Simulation summary

Ba2Ca2Sb2O (I4/mmm) by DFT (r2SCAN) -> volume of the unit cell (Z = 2) 427.0 Å³, volume per atom 30.50 Å³
TlZnAsO4 (P21) by DFT (r2SCAN) -> cell volume (Z = 4) 450.8 Å³
W3ReB4 (Pmm2) by DFT (r2SCAN) -> unit-cell volume 82.08 Å³, number of formula units Z 1
Ca3AgAlAs2Se2 (Cc) by hybrid DFT (HSE06) -> volume of the unit cell (36 atoms) 909.4 Å³
Ti2VSn (P4/mmm) by PET-OMat-S (machine-learned potential) -> unit cell volume (4 atoms) 68.70 Å³
LaGaSe2 (Pmn21) by DFT (PBEsol) -> conventional cell volume (Z = 2) 191.4 Å³
SrAg2InSn (Imm2) by DFT (r2SCAN) -> unit cell volume 256.3 Å³, number of atoms in the cell 10
B2 NiAl (Pm-3m) by DFT (r2SCAN) -> volume of the unit cell (2 atoms) 23.48 Å³
alpha-Bi2SeO5 by optPBE-vdW -> unit-cell volume (64 atoms) 1064 Å³
LaYSiSe (R3m) by DFT (LDA) -> cell volume (hexagonal axes, Z = 3) 305.1 Å³
In2GaAs3 (I-4m2) by PET-MAD-S 1.6 (machine-learned potential) -> unit-cell volume 318.0 Å³, number of atoms in the cell 12
Ti3NbC4 (Pm-3m) by DFT (PBEsol) -> volume of the conventional unit cell 81.66 Å³, number of formula units Z 1
MnSeF (P3m1) by r²SCAN+rVV10 -> volume of the unit cell 52.33 Å³, number of atoms in the cell 3
fluorite-type mercuric fluoride by DFT (PBE) -> unit cell volume (12 atoms) 178.9 Å³
boron trichloride (P63/m) by r²SCAN+rVV10 -> conventional cell volume (Z = 2) 198.5 Å³
Rh4Pt2Be5 (I4mm) by DFT (LDA) -> cell volume (22 atoms) 235.6 Å³
AgZn2AlTe4 (I-42m) by rev-vdW-DF2 -> unit cell volume (Z = 2) 487.5 Å³
ZrGa2 (P6/mmm) by DFT (r2SCAN) -> unit cell volume 53.05 Å³, number of formula units Z 1, volume per atom 17.68 Å³
BaAl2HfO6 (Imm2) by DFT (PBE) -> unit cell volume (20 atoms) 225.3 Å³
TiZrSe3Te (P3m1) by r²SCAN+rVV10 -> volume of the conventional unit cell 149.9 Å³, number of formula units Z 1
Ag4InBi (P-6m2) by DFT (PBEsol) -> cell volume 121.0 Å³, number of formula units Z 1
CaIr2P2 (I4/mmm) by DFT (r2SCAN) -> unit-cell volume (10 atoms) 156.2 Å³
Ru2Pd2Be3 (I4/mmm) by DFT (r2SCAN) -> volume of the conventional unit cell 158.5 Å³, number of formula units Z 2
CoIn24Si11S36 (P1) by r²SCAN+rVV10 -> volume of the unit cell 1793 Å³, number of formula units Z 1